Simulation summary

- trigonal Re2TcO6 in P-31m, No. 162: r2SCAN total magnetic moment 0.00 μB per formula unit
- monoclinic Zn6PtO8 in C2/m, No. 12: HSE06 total magnetic moment 0.00 μB per formula unit
- trigonal MgCoO2 in P3m1, No. 156: r2SCAN+rVV10 (remark: not the ground state) total magnetic moment 3.0 μB per formula unit
- monoclinic Sr2Al2SiO7 in P21, No. 4: r2SCAN total magnetic moment 0.00 μB per formula unit